Simulation summary

Si3N4, migration of the Br interstitial, β-phase, q = -1 | CCSD(T) embedded in RPA+ (remark: In this method r2SCAN's two structures are level within 0.03 eV, so they probably aren't its own minimum and saddle, and its own barrier may be higher; this method missed its lab check) | [0 0 1] migration barrier: 0.02 eV
SiC in F-43m, No. 216, migration of the Mo interstitial, 3C, q = 0 | DFT (r2SCAN) | migration barrier for 3D percolation: 2.35 eV
BAs, migration of the Ag interstitial, zinc-blende, q = +1 | DFT (r2SCAN) (remark: this method missed its lab check) | migration energy E_m for 3D transport: 1.15 eV
HfSiO4 in I41/amd, No. 141, migration of the F interstitial, zircon-type, q = +1 | DFT (r2SCAN) | [1 0 0] migration barrier: 1.71 eV | three-dimensional diffusion barrier (upper limit): 1.85 eV
BeO, migration of the F interstitial, wurtzite, q = -1 | DFT (r2SCAN) (remark: this method missed its lab check) | E_mig (within the (0 0 1) plane): 0.53 eV
AlAs, S migration by the interstitial mechanism, zinc-blende, charge -2 | CCSD(T) embedded in RPA+ (remark: r2SCAN's value in the smaller cell, where this and the later corrections are taken, differs from the larger cell's by 0.24 eV) | migration energy E_m for 3D transport: 1.42 eV
MgO, vacancy-assisted diffusion of substitutional Al on Mg sites, rock-salt, q = -1 | RPA+ on r2SCAN's orbitals (remark: this method missed its lab check) | migration energy E_m for 3D transport: 2.23 eV
tetragonal MoB, B diffusion via vacancies, path: the easiest | r2SCAN on a learned potential's paths | activation barrier for hopping: 1.02 eV
Al2O3 in C2/m, No. 12, migration of the Fe interstitial, θ-phase, q = +1, unpaired electrons: 3 | DFT (r2SCAN) | [0 1 0] migration barrier: 0.24 eV | E_m in the (2 0 -1) plane (upper bound): 2.42 eV | three-dimensional diffusion barrier (upper limit): 2.54 eV
YF3 in Pnma, No. 62, migration of the Ta interstitial, orthorhombic, q = +5 | DFT (r2SCAN) (remark: The lowest form's or the saddle's largest moves, in the smaller cell and then in HSE06, add up to over 0.8 Å, so HSE06's value is less sure) | [0 1 0] migration barrier: 1.53 eV | three-dimensional diffusion barrier (upper limit): 1.81 eV
ZnS in F-43m, No. 216, vacancy-assisted diffusion of substitutional Mg on Zn sites, zinc-blende, q = -2 | hybrid DFT (HSE06) | migration barrier for 3D percolation: 1.29 eV | highest solute-jump saddle-point energy E_sp: 0.69 eV
BaNb2O6 in Pbam, Ba migration by the vacancy mechanism, charge: 2, path: the easiest | HSE06 on a learned potential's paths | activation barrier for hopping: 2.96 eV
CdTe in F-43m, As migration by the interstitial mechanism, zinc-blende, charge -1 | hybrid DFT (HSE06) | migration barrier for 3D percolation: 0.60 eV
InP, migration of the As interstitial, zinc-blende, q = +1 | RPA+ on r2SCAN's orbitals (remark: The lowest form's or the saddle's largest moves, in the smaller cell and then in HSE06, add up to over 0.8 Å, so HSE06's value is less sure; r2SCAN's gap at that k-point is only 0.41 eV in one structure, and the RPA is unsure at small gaps) | migration energy E_m for 3D transport: 0.61 eV
HfO2 in P21/c, No. 14, migration of the In interstitial, monoclinic, q = +3 | hybrid DFT (HSE06) | E_mig within the (-1 0 2) plane: 2.35 eV
GaSb, migration of the Pt interstitial, zinc-blende, q = 0 | RPA+ on HSE06's orbitals | migration energy E_m for 3D transport: 0.52 eV
BN in P63/mmc, Si migration by the interstitial mechanism, hexagonal, charge 0, unpaired electrons: 2 | hybrid DFT (HSE06) | E_mig within the (0 0 1) plane: 0.17 eV
Cu3N in Pm-3m, No. 221, Cu diffusion via vacancies, ion charge: 1, path: the easiest | r2SCAN on a learned potential's paths | activation barrier for hopping: 0.58 eV
YOF in R-3m, No. 166, migration of the Ag interstitial, rhombohedral, q = +1 | DFT (r2SCAN) | migration barrier for 3D percolation: 2.75 eV
Ag3(NO3)2(N3) in Cmc21, No. 36, Ag diffusion via vacancies, ion charge: 1, path: the easiest | r2SCAN on a learned potential's paths | activation barrier for hopping: 0.35 eV
Ti in P63/mmc, No. 194, vacancy-assisted diffusion of substitutional Pt on Ti sites, hcp | DFT (r2SCAN) | E_mig within the (0 0 1) plane: 0.97 eV | highest solute-jump saddle-point energy E_sp: 0.97 eV | three-dimensional diffusion barrier (upper limit): 1.09 eV | activation energy of diffusion: 3.16 eV | single-vacancy formation energy: 2.34 eV | solute-vacancy binding energy (positive = attractive): 0.15 eV
LaAlO3 in R-3c, No. 167, migration of the Ta interstitial, rhombohedral, q = +5 | hybrid DFT (HSE06) (remark: In r2SCAN a form with the displaced host atom further from the guest, or the host further rearranged, lies up to 0.7 eV below the lowest compact form) | migration barrier for 3D percolation: 4.07 eV
ZrSiO4 in I41/amd, V migration by the interstitial mechanism, zircon-type, charge +2, unpaired electrons: 3 | hybrid DFT (HSE06) | [0 0 1] migration barrier: 1.02 eV
cubic antiperovskite Ca3GeO in Pm-3m, No. 221, migration of the Ca interstitial, ion charge: 2, path: the easiest | r2SCAN on a learned potential's paths | activation barrier for hopping: 0.26 eV
TiO2 in P42/mnm, No. 136, vacancy-assisted diffusion of substitutional Ge on Ti sites, rutile, q = -4 | hybrid DFT (HSE06) | [0 0 1] migration barrier: 1.62 eV | highest solute-jump saddle-point energy E_sp: 1.58 eV
GaN, vacancy-assisted diffusion of substitutional Al on Ga sites, wurtzite, q = -3 | RPA+ on r2SCAN's orbitals (remark: this method missed its lab check) | E_mig (within the (0 0 1) plane): 2.17 eV
chalcopyrite AgInS2 in I-42d, No. 122, migration of the Ag interstitial, ion charge: 1, path: the easiest | HSE06 on a learned potential's paths | activation barrier for hopping: 0.13 eV
AlN, migration of the Ru interstitial, wurtzite, q = +2 | hybrid DFT (HSE06) (remark: this method missed its lab check) | E_mig (within the (0 0 1) plane): 3.46 eV
Ga2O3, migration of the Ta interstitial, β-phase, q = +3 | RPA+ on HSE06's orbitals (remark: In r2SCAN a form with the displaced host atom further from the guest, or the host further rearranged, lies up to 0.5 eV below the lowest compact form; this method missed its lab check) | [0 0 1] migration barrier: 1.40 eV
La2O3, vacancy-assisted diffusion of substitutional N on O sites, hexagonal, q = +1 | RPA+ on r2SCAN's orbitals (remark: this method missed its lab check) | E_mig (within the (0 0 1) plane): 0.89 eV
Ca2Ti7O16 in R-3, Ca migration by the vacancy mechanism, charge: 2, path: the easiest | HSE06 on a learned potential's paths | activation barrier for hopping: 1.18 eV
Pt in Fm-3m, No. 225, vacancy-assisted diffusion of substitutional Ru on Pt sites, fcc | DFT (r2SCAN) (remark: The final single points moved r2SCAN's barrier by -0.27 eV, so it depends on the k-points, or on which electronic state a run finds) | migration barrier for 3D percolation: 1.92 eV | highest solute-jump saddle-point energy E_sp: 1.92 eV | activation energy of diffusion: 2.42 eV | single-vacancy formation energy: 0.58 eV | solute-vacancy binding energy (positive = attractive): 0.08 eV